Calculated properties

According to r2SCAN+rVV10, the (10-1) surface of La3BiAsO (P2_1/m) (Bi-terminated, with 2 La beneath) has an electron work function of 3.84 eV.
At the DFT (r2SCAN) level, HfPdGa2 (Pnma) shows an average QTAIM charge of Hf of 1.58 e, an average QTAIM charge of Pd of -0.95 e and an average QTAIM charge of Ga of -0.31 e.
According to r2SCAN+U+rVV10, Mn4(As3O6)(OH)5 (P-1) has an exfoliation energy of 17.0 meV/Å^2 and an exfoliation energy excluding the vdW contribution of 3.5 meV/Å^2.
At the DFT (r2SCAN) level, MgZr2Ru5Si2 (P4/mbm) shows an average volume of magnesium atoms by Bader partitioning of 5.2 Å3, an average volume of zirconium atoms by Bader partitioning of 13.3 Å3, an average volume of ruthenium atoms by Bader partitioning of 20.4 Å3 and an average volume of silicon atoms by Bader partitioning of 9.5 Å3.
At the r2SCAN+rVV10 level, Ni2Te (P-3m1) shows an EFG Vzz (Te) of -4.30 ×10²¹ V/m² and an asymmetry parameter of the electric field gradient at Te of 0.00.
According to DFT (r2SCAN), FeCo3Ir (C2/m) has an occupation n_3d per Fe atom of 6.6, a band center ε_3d − EF of occupied Fe states of -3.07 eV, an occupation n_3d per Co atom of 7.7, a band center ε_3d − EF of occupied Co states of -2.86 eV, an occupation n_5d per Ir atom of 8.1 and a band center ε_5d − EF of occupied Ir states of -3.47 eV.
According to DFT (r2SCAN), Sc6InAs2Te3 (C2/m) has a density of states at the Fermi energy of 0.40 per eV per atom.
According to hybrid DFT (HSE06), PbTi2SnO6 (Amm2) (-1% uniaxial strain along [100]) has a theoretical Eg of 2.62 eV.
According to DFT (r2SCAN), 99Ru Mössbauer spectroscopy of Ta2Ru5As (Pbam) has an average isomer shift relative to Ru metal of -0.19 mm/s.
According to DFT (r2SCAN), ZrTiCu4 (P4/mmm) has an atomic volume of 14.2 Å^3/atom.
At the DFT-PBEsol level, InGeSbTe3 (P3m1) shows an atomic volume of 29.1 Å^3/atom.
At the r2SCAN+rVV10 with HSE06 band edges level, Fm-3m CaO(100) on I41/a ZrGeO4(001) shows a VBO (CaO − ZrGeO4) of 1.09 eV and a CBO (CaO − ZrGeO4) of 0.578 eV.
At the r2SCAN+rVV10 level, the (110) surface of FeC6H2O4N2·2H2O (P-1) (ending in 2 H over O and FeC6H2O4N2) shows a direction-averaged surface stress (tensile positive) of 0.2 N/m.
At the DFT (r2SCAN) level, a random alloy of Sc1.3In0.7Ge2O7 (C2/m) (remark: The cell didn't keep the structure that is given, since the atoms of one kind of site moved 0.09 Å together, so its values are those of a distorted form) shows an atomic volume of 12.6 Å^3/atom.
According to r2SCAN+U and HSE06, Li3UO4 (I4/mmm) has a strongest IR peak position of 462 cm^-1, an infrared intensity IIR of the strongest IR-active phonon of 3101 km/mol, a total infrared intensity of 6760 km/mol and a highest LO frequency of the IR-active modes of 788 cm^-1.
According to DFT (r2SCAN), CaAg2AlF8 (P2/m) has an Ag magnetic moment of 0.33 μ_B.
At the DFT (r2SCAN) level, MgZrPd2Zn2 (P-3m1) shows a bandwidth of hyperbolic dispersion of 0.00 eV and an average interband dielectric loss factor ε″ over the 800–2500 nm band of 34.
At the r2SCAN+rVV10 level, MgSnTe2 (P3m1) shows an rms vibrational amplitude of magnesium along a single axis at T = 0 K of 0.064 angstrom, an rms vibrational amplitude of tin along a single axis at T = 0 K of 0.047 angstrom and an rms vibrational amplitude of tellurium along a single axis at T = 0 K of 0.044 angstrom.
According to vdW-DF, Cs2SnHgBr6 (R-3) (+3.6% biaxial strain in the (0001) plane) has an atomic volume of 39.3 Å^3/atom.
At the DFT (r2SCAN) level, Ir2Si (Pnma) shows a percentage change in lattice constant a for a volume change of 1% of 0.33, a percent change in lattice parameter b per 1% change in volume of 0.28 and a percentage lattice strain Δc/c at 1% volume dilatation of 0.39.
At the AM05 level, CsAlTe2 (Immm) (at 4 GPa) shows a theoretical lowest direct band-gap energy E_dir of 1.762 eV.
At the DFT (r2SCAN) level, Hf2Pt3Ag (P4mm) shows a heat of formation of -0.95 eV per atom.
At the r2SCAN+rVV10 level, the (101) surface of Pr4SnBi2 (I-42d) shows a surface energy of 1.01 J/m2.
At the DFT (r2SCAN) level, Sc4ZnAl3 (R-3m) shows a C11 of 182 GPa, a C12 of 45.7 GPa, a C13 of 18.6 GPa, a C33 of 210 GPa, a C44 of 43.1 GPa and a C14 of -37.2 GPa.